Simulation summary

[PBEsol] trigonal ordered Cd0.4Zn0.6 [No. 164]: unit cell volume (5 atoms) = 93.59 Å³
[r²SCAN] tetragonal Mo2RuNb [No. 123]: unit cell volume (4 atoms) = 62.56 Å³
[r2SCAN+rVV10] cubic Pb3Ba [No. 221]: volume of the unit cell = 130.0 Å³, number of formula units Z = 1, volume per atom = 32.49 Å³
[HSEsol] HfZrSn [P4/nmm]: cell volume V = 132.4 Å³, number of formula units Z = 2